DFT results

Ag2Br6PbSn [#8], under biaxial strain of +2% in the (001) plane, other dimensions fixed; DFT-r2SCAN; E_strain: 2.430 meV per atom; avg. in-plane stress (+ = tension): 0.476 GPa
HNbPo2 [#160], atomically thin sheet, 3 ML; PET-MAD-S 1.6+D3(BJ) (machine-learned potential); cleavage energy Ecl: 0.28 J m⁻²
In3S8TiY3 [#166]; r²SCAN+rVV10; phonon band center: 169 cm^-1; Debye temperature θD from the average phonon frequency: 324 K; width of the largest phonon bandgap: 17 cm^-1; energy of zero-point lattice vibrations: 31.4 meV per atom; gravimetric heat capacity at constant volume (298 K): 0.382 J g⁻¹ K⁻¹
W17O47 [P2/m], (10-2) surface, ending in O over O; DFT-r2SCAN; E_vac − EF: 4.97 eV
KTlH2F4 [I422]; B3LYP; lowest zone-center optical phonon frequency (negative if imaginary): 64.34 cm^-1
Cs2NbCl4I2 [I4/mmm]; OFR2; density of states N(E) averaged over approximately EF ± 0.2 eV: 1.205 states/eV per atom
Ba4OP3Rb [#140]; r²SCAN+rVV10 shifted to the HSE06 gap; long-wavelength refractive index: 2.53; electronic dielectric constant: 6.40; n at 589 nm: 2.90; long-wavelength Δn: 0.032; Δn(589 nm): 0.112; lowest photon energy with direct absorption coefficient α_dir ≥ 1 μm⁻¹: 2.07 eV
K3PaS8 [#121]; r²SCAN+rVV10; volume per atom: 27.1 Å^3/atom
Hg2TcZr3 [#123]; DFT-r2SCAN; free-carrier plasma frequency: 3.24 eV; root-mean-square Fermi velocity: 3.44 ×10⁵ m/s; ρλ: 17.4 ×10⁻¹⁶ Ω m²; smallest principal plasma frequency: 3.09 eV; max. plasma freq.: 3.31 eV; resistivity scaling figure of merit ρλ for the best axis: 17.1 ×10⁻¹⁶ Ω m²
GaNSc3 [#221]; DFT-r2SCAN; ρ(300 K): 22.0 μΩ cm
monoclinic gallium oxide, N replacing O neighboring a Ga monovacancy; DFT-HSE06 (remark: N_O–v_Ga can rearrange into a lower defect; v_Ga can rearrange into a lower defect); binding energy of the complex for neutral pair from neutral constituents (positive means attraction): 2.91 eV
Magnéli phase O9Ti5, C replacing O (site 8 of 9), 1 out of 18; DFT-r2SCAN; lattice parameter a: 5.626 Å; unit cell dimension b: 7.092 Å; c: 8.462 Å; doped-site bond distance d_avg, averaged over the 3 nearest neighbours: 1.898 Å; lattice volume change on a per-atom basis: 0.336 %
Ca3Fe2O7 [Cmc21]; r²SCAN+U; net spin moment: 0.67 μB per atom
orthorhombic antimony selenide (100)/titanium dioxide (112) [I4_1/amd] heterojunction; DFT-HSE06 (remark: this method missed its lab check); valence band offset of Sb2Se3 with respect to TiO2: 2.98 eV; conduction band offset of Sb2Se3 with respect to TiO2: 0.73 eV; vs experiment: the interface of TiO2 with Sb2Se3: conduction band offset = 0.74 eV (Sb2Se3's edge is the higher, film, from valence band offset and separately derived band gaps, HAXPES Kraut method)
PbRu2O6 [P-31m]; DFT-HSE06; calculated direct band gap: 1.85 eV; theoretical density: 6.84 g/cc; energy relative to competing phases: -18 meV per atom
SrSb3Se6 [P21/m]; r²SCAN+rVV10; nearest-neighbour Sb–Se distance: 2.63 Å; nearest-neighbour Sr–Se distance: 3.12 Å
BaCu3O12Ti4 [#204]; DFT-r2SCAN; E_f: -2.51 eV/atom
CuLa2O6Pt [#12]; r²SCAN+U; Cu spin moment magnitude (with SOC): 0.68 μB
Ba3AgAl [P21/m]; DFT-r2SCAN; elastic constant C11: 26.4 GPa; elastic constant C12: 11.0 GPa; elastic constant C13: 14.1 GPa; elastic constant C22: 36.3 GPa; elastic constant C23: 11.4 GPa; elastic constant C33: 19.9 GPa
ordered CaZn2Sn0.5Ge1.5 [#115]; DFT-r2SCAN; average interband contribution to Im(ε) in the 800–2500 nm range: 18
CuSi2Sr [#11]; DFT-r2SCAN; Vzz at the Sr nucleus: -2.03 ×10²¹ V/m²; Sr quadrupolar asymmetry parameter ηQ: 0.88; abs(CQ) for Sr: 15.0 MHz; maximum strontium nuclear quadrupole resonance (NQR) frequency: 2.33 MHz; Vzz at the Cu nucleus: -1.97 ×10²¹ V/m²; Cu quadrupolar asymmetry parameter ηQ: 0.53
NiAl1−xGax (x = 0.5) [#221], random substitutional alloy; DFT-r2SCAN; volume per atom: 11.8 Å^3/atom
HfMn4Pt15 [P4/mmm]; DFT-r2SCAN; PDOS(EF) of hafnium 5d orbitals per eV per atom of Hf: 0.27; PDOS(EF) of manganese 3d orbitals per eV per atom of Mn: 0.19; PDOS(EF) of platinum 5d orbitals per eV per atom of Pt: 0.75
CdKSb [#129], native Sb interstitial; r²SCAN+rVV10 with HSE06 band edges; number of unpaired electrons (q = +1): 0.00; number of unpaired electrons (q = 0): 1